{"formula": "MnNiRh4Ga2", "sg": "P4/mmm", "xc": "DFT-r2SCAN", "interband ε2 (3 eV)": 15, "interband ε2 (5 eV)": 6.2}
{"formula": "MgPd2Zn3", "sg": "C2/m", "xc": "DFT-r2SCAN", "interband ε2 (3 eV)": 8.7, "interband ε2 (5 eV)": 5.3}
{"formula": "Cu2Au3Al2", "sg": "C2/m", "xc": "DFT-r2SCAN", "interband ε2 (3 eV)": 9.8, "interband ε2 (5 eV)": 5.5}
{"formula": "La4SiAsSe2", "sg": "P2/m", "xc": "r2SCAN+rVV10", "interband ε2 (0.5 eV)": 1.0, "interband ε2 (0.75 eV)": 0.86, "interband ε2 (1 eV)": 2.4, "interband ε2 (1.25 eV)": 6.3, "interband ε2 (1.5 eV)": 7.1, "interband ε2 (2 eV)": 5.5}
{"formula": "Hf3Zr3NiBi2", "sg": "P-62m", "xc": "DFT-r2SCAN", "interband ε2 (3 eV)": 13, "interband ε2 (5 eV)": 10}
{"formula": "Ag2Br2F", "sg": "Pnma", "xc": "DFT-r2SCAN", "interband ε2 (0.5 eV)": 47, "interband ε2 (0.75 eV)": 19, "interband ε2 (1 eV)": 6.5, "interband ε2 (1.25 eV)": 4.1, "interband ε2 (1.5 eV)": 2.4, "interband ε2 (2 eV)": 1.3}
{"formula": "Yb2SnGe2", "sg": "P4/mbm", "xc": "DFT-r2SCAN", "interband ε2 (3 eV)": 12, "interband ε2 (5 eV)": 6.9}
{"formula": "Sr2PdZn3Ge4", "sg": "P-4m2", "xc": "DFT-r2SCAN", "interband ε2 (3 eV)": 13, "interband ε2 (5 eV)": 7.5}
{"formula": "Nb2Ir9Cu", "sg": "P4/mmm", "xc": "DFT-r2SCAN", "interband ε2 (3 eV)": 30, "interband ε2 (5 eV)": 10}
{"formula": "Ca5Pd4In", "sg": "P4/mmm", "xc": "DFT-r2SCAN", "interband ε2 (0.5 eV)": 37, "interband ε2 (0.75 eV)": 35, "interband ε2 (1 eV)": 42, "interband ε2 (1.25 eV)": 28, "interband ε2 (1.5 eV)": 14, "interband ε2 (2 eV)": 7.0}
{"formula": "Cr5N6", "sg": "P63/mcm", "xc": "DFT-r2SCAN", "interband ε2 (3 eV)": 13, "interband ε2 (5 eV)": 13}
{"formula": "Y3Pt3Zn", "sg": "Cmcm", "xc": "DFT-r2SCAN", "interband ε2 (0.5 eV)": 72, "interband ε2 (0.75 eV)": 57, "interband ε2 (1 eV)": 43, "interband ε2 (1.25 eV)": 28, "interband ε2 (1.5 eV)": 23, "interband ε2 (2 eV)": 14}
{"formula": "Ca2AgZn3Ge4", "sg": "P-4m2", "xc": "DFT-r2SCAN", "interband ε2 (3 eV)": 19, "interband ε2 (5 eV)": 6.8}
{"formula": "Sr2Pd4AuGa3", "sg": "P-4m2", "xc": "DFT-r2SCAN", "interband ε2 (3 eV)": 7.1, "interband ε2 (5 eV)": 4.3}
{"formula": "LaZnAl", "sg": "Imma", "xc": "DFT-r2SCAN", "interband ε2 (3 eV)": 11, "interband ε2 (5 eV)": 8.9}
{"formula": "YbH2P2O7", "sg": "C2/c", "xc": "DFT-r2SCAN", "interband ε2 (3 eV)": 0.90, "interband ε2 (5 eV)": 0.16}
{"formula": "Cs2ScTe3", "sg": "Cmcm", "xc": "r2SCAN+rVV10", "interband ε2 (3 eV)": 3.6, "interband ε2 (5 eV)": 4.6}
{"formula": "SrRh2Ge2", "sg": "I4/mmm", "xc": "DFT-r2SCAN", "interband ε2 (0.5 eV)": 20, "interband ε2 (0.75 eV)": 21, "interband ε2 (1 eV)": 20, "interband ε2 (1.25 eV)": 19, "interband ε2 (1.5 eV)": 16, "interband ε2 (2 eV)": 15}
{"formula": "Mg5Pt6Ag", "sg": "Immm", "xc": "DFT-r2SCAN", "interband ε2 (0.5 eV)": 38, "interband ε2 (0.75 eV)": 20, "interband ε2 (1 eV)": 14, "interband ε2 (1.25 eV)": 13, "interband ε2 (1.5 eV)": 16, "interband ε2 (2 eV)": 17}
{"formula": "Ca2Ni", "sg": "C2/m", "xc": "r2SCAN+rVV10", "interband ε2 (3 eV)": 6.0, "interband ε2 (5 eV)": 2.0}
{"formula": "La3Ir2Pd2Sn4", "sg": "Immm", "xc": "DFT-r2SCAN", "interband ε2 (3 eV)": 12, "interband ε2 (5 eV)": 8.3}
{"formula": "Pd3Au2Zn4", "sg": "C2/m", "xc": "DFT-r2SCAN", "interband ε2 (0.5 eV)": 53, "interband ε2 (0.75 eV)": 33, "interband ε2 (1 eV)": 23, "interband ε2 (1.25 eV)": 20, "interband ε2 (1.5 eV)": 13, "interband ε2 (2 eV)": 7.3}
{"formula": "Ta3BC2", "sg": "I4/mmm", "xc": "DFT-r2SCAN", "interband ε2 (0.5 eV)": 26, "interband ε2 (0.75 eV)": 14, "interband ε2 (1 eV)": 10, "interband ε2 (1.25 eV)": 8.4, "interband ε2 (1.5 eV)": 7.7, "interband ε2 (2 eV)": 8.5}
{"formula": "V4W4Mo5", "sg": "C2/m", "xc": "DFT-r2SCAN", "interband ε2 (0.5 eV)": 57, "interband ε2 (0.75 eV)": 42, "interband ε2 (1 eV)": 40, "interband ε2 (1.25 eV)": 38, "interband ε2 (1.5 eV)": 32, "interband ε2 (2 eV)": 26}